Computed values

With DFT (r2SCAN), we obtain for LaCo2Ge2 (space group No. 139) a unit cell volume (10 atoms) of 173.6 Å³ and a volume per atom of 17.36 Å³.
With rev-vdW-DF2, we obtain for MoTeSe (space group No. 14) a unit cell volume of 1429 Å³ and a number of formula units Z of 20.
Calculations on ZrHf2S2Se4 (space group No. 156) with r2SCAN+D3(BJ) yield a unit cell volume (9 atoms) of 219.2 Å³ and a volume per atom of 24.36 Å³.
With DFT (PBEsol), we obtain for strontium metasilicate (space group No. 221) a unit cell volume of 48.70 Å³ and a number of formula units Z of 1.